Calculated properties

- Ag2ZnSiSSe3 in Cm: PET-OMAD-S (machine-learned potential) volume of the unit cell 362.0 Å³, number of formula units Z 2
- Li4BaAl in No. 166: PBEsol volume of the unit cell (hexagonal axes) 904.0 Å³, number of formula units Z 6, volume per atom 25.11 Å³
- Ti2Ni3Zn in No. 164: r2SCAN volume of the unit cell (Z = 2) 152.3 Å³
- Zr2P2TeSe in No. 44: MS-B86bl volume of the unit cell 244.5 Å³, number of formula units Z 2, volume per atom 20.37 Å³
- Nb4Co3Ni3Cu2 in No. 6: PBEsol volume of the unit cell 150.9 Å³, number of atoms in the cell 12, volume per atom 12.57 Å³
- In3GaPSb3 in No. 6: PET-MAD-S 1.6 (machine-learned potential) volume of the unit cell 246.7 Å³, number of formula units Z 1, volume per atom 30.83 Å³
- K5SCl3 in P-62m: LDA volume of the unit cell 345.9 Å³, number of formula units Z 1
- BaAlF5 in No. 19: r2SCAN volume of the unit cell (28 atoms) 375.5 Å³, volume per atom 13.41 Å³
- Tl3IBr2 in No. 63: r2SCAN+rVV10 volume of the unit cell (24 atoms) 831.8 Å³
- In5P2As3 in No. 8: PET-OMAD-S (machine-learned potential) volume of the unit cell 541.1 Å³, number of formula units Z 2
- GeS2 in No. 72: MACE-MPA-0+D3(BJ) (machine-learned potential) volume of the unit cell (Z = 4) 303.3 Å³
- Zr4N in No. 221: TM volume of the unit cell 93.85 Å³, number of formula units Z 1